Computed values

formula	symmetry	theory	remark	result
Rh2CoTa	No. 123	r2SCAN	-	conventional cell volume 55.48 Å³; number of formula units Z 1; volume per atom 13.87 Å³
NbHfB2	No. 123	r2SCAN	-	volume of the unit cell (4 atoms) 52.12 Å³; volume per atom 13.03 Å³
WRh2	Cmcm	HSE06	-	unit cell volume 168.8 Å³; number of atoms in the cell 12
SnSb2Se2Te2	No. 160	vdW-DF2	-	cell volume (hexagonal axes) 731.5 Å³; number of atoms in the cell 21
ZnPS3	No. 12	PBE+D3(BJ)	-	unit cell volume (Z = 4) 386.3 Å³; volume per atom 19.31 Å³
Ga2InAlSb3As	No. 8	r2SCAN	-	unit-cell volume 460.6 Å³; number of atoms in the cell 16
Ca2SnGeSe4	P2/m	HSE06	-	cell volume 207.5 Å³; number of atoms in the cell 8
AlWCN	P3m1	OFR2	-	conventional cell volume 47.31 Å³; number of atoms in the cell 4
Cd3ZnSSeTe2	No. 8	r2SCAN	-	volume of the unit cell 468.2 Å³; number of formula units Z 2
3R-MoSe2	-	PBE+D3(BJ)	-	conventional cell volume (hexagonal axes) 176.7 Å³; number of atoms in the cell 9
Ti5In2Sb	I4/mmm	PBEsol	-	volume of the unit cell 284.8 Å³; number of formula units Z 2; volume per atom 17.80 Å³
Al5S6	C2/m	PET-MAD-S 1.6 (machine-learned potential)	-	cell volume V (Z = 2) 381.7 Å³
MoNbB2	No. 38	PET-OMAD-S (machine-learned potential)	-	unit cell volume 85.28 Å³; number of atoms in the cell 8
Bi4P2S3	No. 164	rVV10	-	unit cell volume (Z = 1) 238.2 Å³
Ni2LuB2Ge	No. 139	MACE-MPA-0 (machine-learned potential)	doubtful: it relaxed to a cell whose proportions differ from the given one's by over 8%	volume of the unit cell (12 atoms) 157.8 Å³
Ru3PdSiGe3	No. 6	SevenNet-0 (machine-learned potential)	-	unit-cell volume 121.7 Å³; number of formula units Z 1